Computed values

| Crystal | Space group | Method | Direct optical absorption onset E_onset at 1 μm⁻¹ [eV] | Calculated absorption threshold measured from the band-gap energy [eV] | Direct optical absorption onset E_onset at 10 μm⁻¹ [eV] | Direct optical absorption coefficient α at λ = 589 nm [per μm] | Photovoltaic efficiency limit of a 0.5 μm film from direct optical transitions [%] |
|---|---|---|---|---|---|---|---|
| NaAs4O6Br | Pnma | r²SCAN+rVV10 shifted to the HSE06 gap | 4.54 | 0.22 | 4.77 | 0.00 | 0.0 |